First-principles data

β′-MoO3 [P21/c] by DFT (r2SCAN) => volume of the unit cell 428.8 Å³, number of formula units Z 8
Al7N5P2 [I-4m2] by DFT (PBEsol) => volume of the conventional unit cell (28 atoms) 357.0 Å³, volume per atom 12.75 Å³
RbRhO$_2$ [R$\bar{3}$m, rhombohedral] by DFT (r2SCAN) => cell volume V (hexagonal axes) 162.8 Å³, number of atoms in the cell 12
ScInPbCl$_6$ [P312, trigonal] by SevenNet-l3i5 (machine-learned potential) => volume of the unit cell (Z = 1) 299.3 Å³
Zr$_5$O$_3$ [P$\bar{6}$2m, hexagonal] by DFT (r2SCAN) => unit cell volume 378.7 Å³, number of atoms in the cell 24
brownmillerite (Ca$_2$FeAlO$_5$) by r2SCAN+U => unit cell volume 432.4 Å³, number of formula units Z 4
Li$_2$SO$_4$ [P2$_1$/c, monoclinic] by r2SCAN+rVV10 => conventional cell volume 636.7 Å³, number of formula units Z 8
Zr$_3$Al [Pmmn, orthorhombic] by DFT (r2SCAN) => volume of the conventional unit cell (8 atoms) 169.9 Å³
BaSr$_2$MgP$_2$O [I4mm, tetragonal] by DFT (r2SCAN) => volume of the conventional unit cell 358.8 Å³, number of formula units Z 2
Ni$_2$CoTeO$_6$ [R3, rhombohedral] by r2SCAN+U => volume of the conventional unit cell (hexagonal axes, 30 atoms) 317.1 Å³
ZrAuIn [F$\bar{4}$3m, cubic] by DFT (LDA) => unit cell volume 258.0 Å³, number of formula units Z 4
ScGa$_2$N$_3$ [Imm2, orthorhombic] by PET-OMat-S (machine-learned potential) => unit-cell volume (Z = 2) 152.6 Å³, volume per atom 12.72 Å³